Simulation summary

- YAlN2 [P2/m]: DFT-PBEsol (remark: without LO-TO splitting) highest phonon wavenumber at q = 0 (without LO–TO splitting) 741 cm-1
- monoclinic Ru₃Sr₂O₈ [C2/m]: DFT (r2SCAN) ρ_calc 5.60 g cm⁻³, energy above the convex hull of competing phases 39 meV atom⁻¹, energy of cohesion 5.29 eV atom⁻¹